Task: estimate the v2-sregTM result for Mg2ScZn [I4/mmm].
Answer: density of electronic states g(E) within roughly 0.2 eV on either side of the Fermi level 0.449 states/eV per atom